{"compound": "wurtzite-stannite copper zinc germanium sulfide", "space_group": "Pmn2₁", "method": "r²SCAN", "cell volume V [Å³]": 296.5, "number of atoms in the cell": 16}
{"compound": "Ba1 O8 V2 Zn2", "space_group": "P3̄", "method": "r²SCAN", "cell volume V (Z = 1) [Å³]": 217.5}
{"compound": "CaRuF6", "space_group": "C2/m", "method": "r2SCAN+rVV10", "cell volume V [Å³]": 210.2, "number of atoms in the cell": 16}
{"compound": "Mg2 O8 Sn3", "space_group": "C2/m", "method": "rigid-ion Morse (force field)", "cell volume V [Å³]": 324.6, "number of formula units Z": 2, "volume per atom [Å³]": 12.49}
{"compound": "As1 P1 S1 Te2", "space_group": "C2/m", "method": "SCAN+rVV10", "cell volume V (Z = 4) [Å³]": 489.6, "volume per atom [Å³]": 24.48}
{"compound": "Mg5ZnS2Te4", "space_group": "Cm", "method": "r2SCAN+rVV10", "cell volume V [Å³]": 684.5, "number of atoms in the cell": 24}
{"compound": "H₆SiC₃ONF₅", "space_group": "Pnma", "method": "r²SCAN", "cell volume V (68 atoms) [Å³]": 790.8, "volume per atom [Å³]": 11.63}
{"compound": "Al1 As1 In5 P5", "space_group": "P3m1", "method": "r²SCAN", "cell volume V [Å³]": 303.2, "number of atoms in the cell": 12, "volume per atom [Å³]": 25.27}
{"compound": "W2TaNbC4", "space_group": "Pmmm", "method": "PET-OMAD-S (machine-learned potential)", "cell volume V [Å³]": 85.01, "number of atoms in the cell": 8}
{"compound": "Ag1 Al3 In2 Se8", "space_group": "P4̄", "method": "GGA-PBEsol", "cell volume V (Z = 1) [Å³]": 359.0}
{"compound": "Ga1 Mn1 Ru1 Ta1", "space_group": "F4̄3m", "method": "r²SCAN", "cell volume V (16 atoms) [Å³]": 233.8}
{"compound": "zirconium ditelluride (ZrTe₂)", "space_group": "R3̄m", "method": "rVV10", "cell volume V (hexagonal axes) [Å³]": 857.6, "number of atoms in the cell": 27, "volume per atom [Å³]": 31.76}
{"compound": "Ni3Sn-type lanthanum trialuminide", "method": "r²SCAN", "cell volume V [Å³]": 179.0, "number of formula units Z": 2, "volume per atom [Å³]": 22.37}
{"compound": "Ba4 Mn1 O5", "space_group": "I4/m", "method": "PBE+U", "cell volume V (20 atoms) [Å³]": 389.4, "volume per atom [Å³]": 19.47}
{"compound": "F4 K1 La1", "space_group": "P4/mmm", "method": "WC", "cell volume V [Å³]": 101.3, "number of atoms in the cell": 6}
{"compound": "rhombohedral K2Sn2O3", "space_group": "R-3m", "method": "r²SCAN", "cell volume V (hexagonal axes) [Å³]": 447.5, "number of formula units Z": 3}
{"compound": "Mo1 N2 Ti1", "space_group": "P6₃/mmc", "method": "GGA-PBEsol", "cell volume V (Z = 2) [Å³]": 76.95, "volume per atom [Å³]": 9.619}
{"compound": "rock-salt tin arsenide", "space_group": "Fm3̄m", "method": "r²SCAN", "cell volume V (8 atoms) [Å³]": 190.1}
{"compound": "MnTa2S5", "space_group": "Cmcm", "method": "r2SCAN+rVV10", "cell volume V (32 atoms) [Å³]": 657.6, "volume per atom [Å³]": 20.55}
{"compound": "La2BiS5", "space_group": "P-1", "method": "r2SCAN+rVV10", "cell volume V (16 atoms) [Å³]": 399.2}
{"compound": "O6 Si2 Sn1", "space_group": "C2", "method": "rigid-ion Morse (force field)", "remark": "doubtful: it relaxed to a cell whose proportions differ from the given one's by over 8%", "cell volume V (Z = 2) [Å³]": 266.7}
{"compound": "Mo1 S2 Se2 Ti1", "space_group": "P6̄m2", "method": "PBE+D3(BJ)", "cell volume V [Å³]": 114.0, "number of formula units Z": 1, "volume per atom [Å³]": 19.00}
{"compound": "Cl6 Nb1 Rb2", "space_group": "Fm3̄m", "method": "GGA-PBEsol", "cell volume V (36 atoms) [Å³]": 980.0}
{"compound": "C1 N2 Ru2 Ti1", "space_group": "P3̄m1", "method": "r2SCAN+SOC", "cell volume V (6 atoms) [Å³]": 59.29, "volume per atom [Å³]": 9.882}